With DFT-r2SCAN, we obtain for KBaAu2H6 (#15) a mean Bader basin volume (K) of 21.0 Å³, a mean Bader basin volume (Ba) of 27.1 Å³, a mean Bader basin volume (Au) of 28.8 Å³ and a mean Bader basin volume (H) of 8.2 Å³. With DFT-r2SCAN, we obtain for CaRuRhC2 (#119) a mean Bader basin volume (Ca) of 13.7 Å³, a mean Bader basin volume (Ru) of 15.2 Å³, a mean Bader basin volume (Rh) of 15.3 Å³ and a mean Bader basin volume (C) of 13.0 Å³. Calculations on Ti5S8 (#8) with r2SCAN+rVV10 yield a mean Bader basin volume (Ti) of 9.1 Å³ and a mean Bader basin volume (S) of 23.7 Å³. Calculations on CuC10N2H6Br6 (P-1) with r2SCAN+rVV10 yield a mean Bader basin volume (Cu) of 12.3 Å³, a mean Bader basin volume (C) of 9.9 Å³, a mean Bader basin volume (N) of 11.8 Å³, a mean Bader basin volume (H) of 6.2 Å³ and a mean Bader basin volume (Br) of 35.9 Å³. With r2SCAN+rVV10, we obtain for Y6RuI10 (#2) a mean Bader basin volume (Y) of 17.1 Å³, a mean Bader basin volume (Ru) of 38.2 Å³ and a mean Bader basin volume (I) of 48.2 Å³. Calculations on Ba2AlNpS6 (Fm-3m) with DFT-r2SCAN yield a mean Bader basin volume (Ba) of 27.2 Å³, a mean Bader basin volume (Al) of 4.5 Å³, a mean Bader basin volume (Np) of 17.4 Å³ and a mean Bader basin volume (S) of 28.0 Å³. With DFT-r2SCAN, we obtain for Sc4FeIr3 (#139) a mean Bader basin volume (Sc) of 9.8 Å³, a mean Bader basin volume (Fe) of 17.6 Å³ and a mean Bader basin volume (Ir) of 25.2 Å³. With DFT-r2SCAN, we obtain for NaGdTiO4 (#129) a mean Bader basin volume (Na) of 9.0 Å³, a mean Bader basin volume (Gd) of 14.2 Å³, a mean Bader basin volume (Ti) of 7.0 Å³ and a mean Bader basin volume (O) of 14.4 Å³. Calculations on RbNbOI4 (#5) with r2SCAN+rVV10 yield a mean Bader basin volume (Rb) of 27.4 Å³, a mean Bader basin volume (Nb) of 12.8 Å³, a mean Bader basin volume (O) of 15.7 Å³ and a mean Bader basin volume (I) of 45.5 Å³. With r2SCAN+U, we obtain for VAsO2 (#12) a mean Bader basin volume (V) of 7.9 Å³, a mean Bader basin volume (As) of 18.0 Å³ and a mean Bader basin volume (O) of 11.7 Å³. Calculations on Ga2V2O7 (#15) with r2SCAN+U yield a mean Bader basin volume (Ga) of 7.9 Å³, a mean Bader basin volume (V) of 7.8 Å³ and a mean Bader basin volume (O) of 14.2 Å³. Calculations on CsAl3P6O20 (Aea2) with DFT-r2SCAN yield a mean Bader basin volume (Cs) of 37.5 Å³, a mean Bader basin volume (Al) of 3.3 Å³, a mean Bader basin volume (P) of 2.8 Å³ and a mean Bader basin volume (O) of 16.5 Å³.